* ZrErSb [I4/mmm]: DFT (r2SCAN) local magnetic moment on Er excluding 4f moments 0.05 μB, local magnetic moment on Zr excluding 4f moments 0.05 μB
* SmMnO3 [Pnma]: r2SCAN+U local magnetic moment on Mn excluding 4f moments 3.35 μB
* Ga₂Co₁₅Sm₂ [R3̄m]: DFT (r2SCAN) local magnetic moment on Sm excluding 4f moments -0.22 μB, local magnetic moment on Ga excluding 4f moments -0.04 μB